Simulation summary

With r²SCAN, we obtain for Ga on Ge's site next to N on O's site in rutile GeO2 (P42/mnm) a (1−/2−) thermodynamic transition level above the valence band edge of 2.06 eV.

Calculations on a chemically disordered alloy of LaTi₀.₅Ga₀.₅O₃ (Pnma, #62) with r2SCAN+U yield a ΔE_mix of 6.8 meV/atom, a regular-solution interaction parameter of 0.136 eV per shared site, a net magnetic spin moment μ_spin of 0.00 μB per atom, a theoretical density of 6.66 g/cm^3 and a deviation from Vegard's law, (V − V_Vegard)/V_Vegard of 0.4 %.

Calculations on SrSnS₃ (Pnma, #62) with r2SCAN shifted to the HSE06 gap yield a theoretical absorption onset relative to the band gap of 0.38 eV, a threshold energy for direct absorption of 10 per micrometer of 2.86 eV, an absorption coefficient at 589 nm from direct transitions of 2.6 per μm and a limiting efficiency of a 0.5-micrometre-thick solar cell based on the direct absorption spectrum of 17.7 %.

Calculations on TaWMo₃ (Cm, #8) ((001) plane strained biaxially by -1.2%) with r²SCAN yield a maximum first-shell Ta–neighbour separation r_max of 2.804 Å and a (001) out-of-plane strain of 1.355 %.